Simulation summary

[DFT (r2SCAN)] hexagonal AcPdP (space group P6̄m2, No. 187): computed band-gap energy (incl. SOC) = 0.00 eV
[hybrid DFT (HSE06)] monoclinic TaNi₂TeSe₂ (space group P2₁/m, No. 11): computed band-gap energy (incl. SOC) = 0.00 eV
[DFT (r2SCAN)] tetragonal La₅AuIn₄ (space group P4/mmm, No. 123): computed band-gap energy (incl. SOC) = 0.00 eV
[DFT (r2SCAN)] tetragonal Ba₂Pt₃AgIn₄ (space group P4̄m2, No. 115): computed band-gap energy (incl. SOC) = 0.00 eV
[DFT (r2SCAN)] BaPdPt2 (space group R-3m): computed band-gap energy (incl. SOC) = 0.00 eV
[DFT (r2SCAN)] CoPt (space group Cmcm): computed band-gap energy (incl. SOC) = 0.00 eV [experiment: CoPt (phase not stated): band gap 0 eV (metallic, no gap)]
[DFT (r2SCAN)] rhombohedral Ba₂NiPo₃O₁₂ (space group R3̄m, No. 166): computed band-gap energy (incl. SOC) = 0.00 eV
[DFT (r2SCAN)] monoclinic Pd₃Pt₂Bi₂ (space group C2/m, No. 12): computed band-gap energy (incl. SOC) = 0.00 eV